DFT results

monoclinic Ni2Cu7Te12 in Pm
functional: r2SCAN+rVV10
volume of the unit cell: 502.3 Å³
number of atoms in the cell: 21

D022 NbAl3 in I4/mmm
functional: r2SCAN
unit cell volume (Z = 2): 126.2 Å³
volume per atom: 15.78 Å³

carobbiite (KF)
functional: r2SCAN
unit cell volume: 151.4 Å³
number of atoms in the cell: 8

orthorhombic AuGd in Cmcm
functional: r2SCAN
volume of the conventional unit cell: 195.8 Å³
number of atoms in the cell: 8
volume per atom: 24.47 Å³

monoclinic ReWMoS5Te in Cm
functional: r2SCAN+D3(BJ)
volume of the conventional unit cell (Z = 2): 346.8 Å³
volume per atom: 19.26 Å³

rhombohedral CuYO3 in R-3c
functional: MS-B86bl
volume of the conventional unit cell (hexagonal axes): 326.9 Å³
number of atoms in the cell: 30

cubic InGe2TaO6 in Fm-3m
functional: LDA
volume of the conventional unit cell (40 atoms): 514.5 Å³

VF3 in Pm-3m
functional: MACE-MPA-0 (machine-learned potential)
unit cell volume: 61.10 Å³
number of formula units Z: 1
volume per atom: 15.28 Å³